r²SCAN+rVV10 predicts that Gd(OH)2I (space group P21/m, #11) has a magnetic moment of 0.0 μB/atom.